{"compound": "orthorhombic CoGeMoSe6", "space_group": "No. 29", "method": "r2SCAN+rVV10", "ΔEf [eV atom⁻¹]": -0.37}
{"compound": "monoclinic AcSnF7", "space_group": "No. 4", "method": "r2SCAN meta-GGA", "average Bader charge of Ac [e]": 2.55, "average Bader charge of Sn [e]": 2.87, "average Bader charge of F [e]": -0.77}
{"compound": "rhombohedral BaZn3V2O8(OH)2", "space_group": "No. 166", "system": "molybdenum dopant on a vanadium site (Mo_V)", "method": "r2SCAN with HSE06 band edges", "remark": "further charges may be stable; By its imaginary polar vibration the perfect crystal would distort at 0 K, and these numbers are for the undistorted form", "PL FWHM (300 K, hole capture, initial charge 0) [eV]": 0.78}
{"compound": "ScIn2N3", "space_group": "P-3m1", "system": "-2.25% biaxial strain in the (0001) plane, other dimensions held", "method": "DFT (PBEsol)", "frequency of the lowest Γ-point optical mode (negative values denote imaginary frequencies) [cm^-1]": 116.3, "ε∞ (isotropic average)": 9.160, "polarization-averaged long-wavelength refractive index": 3.027}
{"compound": "rhombohedral BaMgPd2", "space_group": "No. 166", "method": "HSE06 hybrid DFT", "θD from elastic constants [K]": 203.8}
{"compound": "tetragonal Y11In6Si4", "space_group": "No. 139", "method": "r2SCAN meta-GGA", "computed band gap [eV]": 0.00}
{"compound": "rhombohedral BiAlO3", "method": "TM", "computed largest Eg near the Fermi energy [eV]": 2.935, "computed energy separation between the highest filled and lowest empty states [eV]": 2.935}
{"compound": "monolayer arsenene on NiSi2(110)", "method": "r2SCAN+rVV10", "unrelaxed work of adhesion [J/m^2]": 0.624, "interface distance d [Å]": 2.494, "WF of the contact [eV]": 4.820, "vacuum level with the sheet relative to that without it [eV]": -0.518}
{"compound": "cubic Na3AuTe2", "space_group": "No. 214", "method": "HSE06 hybrid DFT", "computed Eg (direct) [eV]": 2.959}
{"compound": "rhombohedral Ti3Ru4Al", "space_group": "No. 166", "method": "r2SCAN meta-GGA", "ħω_p (intraband, unscreened) [eV]": 3.99, "minimum unscreened plasma energy over polarizations [eV]": 3.91, "lowest volume plasmon energy Ep [eV]": 16.09, "opaque-surface solar absorptance α_sol [%]": 45, "VLT (10 nm film) [%]": 11, "width of the hyperbolic frequency range [eV]": 0.00}
{"compound": "P6/mmm YCu5(10-10) on Pbca HfO2(010)", "method": "r2SCAN+rVV10 with HSE06 band edges", "remark": "this method failed a lab check: a barrier's change between two metals on one substrate", "Schottky barrier Φn [eV]": 1.18, "Schottky barrier Φp [eV]": 4.83}
{"compound": "monoclinic LaCuSe2", "space_group": "No. 10", "method": "r2SCAN+rVV10", "electron effective mass me* at 15° from a [mₑ]": 0.37, "me* (15° from c*) [mₑ]": 0.62, "conduction-band effective mass along b [mₑ]": 0.79}
{"compound": "TiS", "space_group": "P63/mmc", "system": "-2.4% biaxial strain in the (10-10) plane", "method": "MACE-MPA-0 (machine-learned potential)", "remark": "without LO-TO splitting", "ω_max(Γ) [cm^-1]": 364}
{"compound": "tetragonal Mo2Fe", "space_group": "No. 140", "method": "r2SCAN meta-GGA", "intraband plasma frequency [eV]": 3.06, "root-mean-square Fermi velocity [×10⁵ m/s]": 2.13, "ρ·λ [×10⁻¹⁶ Ω m²]": 12.3, "smallest intraband plasma frequency [eV]": 2.95, "Drude plasma energy (maximum over directions) [eV]": 3.11, "resistivity scaling figure of merit ρλ for the best axis [×10⁻¹⁶ Ω m²]": 12.2}
{"compound": "orthorhombic SrGa2Se4", "space_group": "No. 66", "method": "r2SCAN+rVV10", "thermal pressure coefficient along the a axis at 300 K [MPa/K]": 1.3, "∂Pb/∂T at constant strain at 300 K [MPa/K]": 1.4, "temperature derivative of thermal pressure in the c direction at 300 K [MPa/K]": 1.4}
{"compound": "monoclinic NaTlGeCl4", "space_group": "No. 11", "method": "r2SCAN+rVV10", "EFG Vzz (Ge) [×10²¹ V/m²]": -9.77, "germanium electric field gradient (EFG) asymmetry parameter": 0.21, "size of the Ge NMR quadrupolar coupling CQ [MHz]": 46.3, "highest zero-field quadrupole resonance frequency of the Ge nuclei [MHz]": 7.69}
{"compound": "L12 YAl3", "method": "r2SCAN meta-GGA", "net magnetization [μB per atom]": 0.00}
{"compound": "Ca2GaNbO6", "space_group": "I4/m", "method": "DFT (PBEsol)", "remark": "without LO-TO splitting", "ω_max(Γ) [cm^-1]": 828}
{"compound": "monoclinic RuIrSi2", "space_group": "No. 8", "method": "r2SCAN meta-GGA", "computed band gap [eV]": 0.00}
{"compound": "rhombohedral K4Pm3AcO8", "space_group": "No. 166", "method": "r2SCAN meta-GGA", "average volume per atom [Å3/atom]": 18.1}
{"compound": "hexagonal BaOsH9", "space_group": "No. 194", "method": "HSE06 hybrid DFT", "computed band gap [eV]": 0.00}
{"compound": "Sc2PtZn", "space_group": "P4/mmm", "method": "r2SCAN meta-GGA", "EFG Vzz (Sc) [×10²¹ V/m²]": 0.01, "EFG Vzz (Zn) [×10²¹ V/m²]": 1.96, "zinc electric field gradient (EFG) asymmetry parameter": 0.00, "size of the Zn NMR quadrupolar coupling CQ [MHz]": 5.79, "highest zero-field quadrupole resonance frequency of the Zn nuclei [MHz]": 1.74}
{"compound": "F-43m AlAs(110)/I-42d CuGaSe2(110) interface, fit 3", "method": "r2SCAN+rVV10", "work of separation [J/m^2]": 0.58, "closest atomic contact across the interface [Å]": 2.29, "dipole-induced energy shift at the interface [eV]": -0.02}
{"compound": "trigonal Cu3PO4", "space_group": "No. 164", "method": "r2SCAN meta-GGA", "mean on-site force constant Φii of Cu [N/m]": 91, "mean on-site force constant Φii of P [N/m]": 932, "mean on-site force constant Φii of O [N/m]": 311}
{"compound": "LiCa2IrO6", "space_group": "P21/c", "method": "r2SCAN meta-GGA", "nearest-neighbour Ir–O distance [Å]": 1.89, "nearest-neighbour Li–O distance [Å]": 2.03, "nearest-neighbour Ca–O distance [Å]": 2.33}
{"compound": "tetragonal SrLaPt", "space_group": "No. 123", "method": "r2SCAN meta-GGA", "ħω_p (intraband, unscreened) [eV]": 3.47, "minimum unscreened plasma energy over polarizations [eV]": 2.90, "lowest volume plasmon energy Ep [eV]": 10.70, "plasmonic FOM (−Re ε/Im ε) at 633 nm": 0.47, "opaque-surface solar absorptance α_sol [%]": 45, "VLT (10 nm film) [%]": 43}
{"compound": "Ca6PtAg", "space_group": "Amm2", "system": "+1.5% uniaxial strain along [010]", "method": "PET-OMAD-S (machine-learned potential)", "E(ε) − E(0) [meV/atom]": 0.539, "longitudinal stress in uniaxial tension (+) or compression (−) [GPa]": 0.382}
{"compound": "orthorhombic ZnFeAlO4", "space_group": "No. 74", "method": "r2SCAN+U", "average phonon frequency of the Zn atoms [cm^-1]": 192, "average phonon frequency of the Fe atoms [cm^-1]": 265, "average phonon frequency of the Al atoms [cm^-1]": 404, "average phonon frequency of the O atoms [cm^-1]": 484}
{"compound": "orthorhombic Zr2Pd2Au", "space_group": "No. 63", "method": "EAM (force field)", "bulk elastic modulus [GPa]": 148}
{"compound": "fluornatrocoulsellite (Na3CaMg3AlF14)", "method": "r2SCAN meta-GGA", "E_above_hull [meV/atom]": 0.0, "cohesive energy of the solid [eV atom⁻¹]": 4.90, "D_calc [g/cc]": 3.05}
{"compound": "hexagonal Re3Pt4", "space_group": "No. 176", "method": "r2SCAN meta-GGA", "average volume per atom [Å3/atom]": 14.9}
{"compound": "hexagonal ZrMoN2", "space_group": "No. 194", "method": "r2SCAN meta-GGA", "shear elastic modulus [GPa]": 181, "Young's modulus of elasticity [GPa]": 450}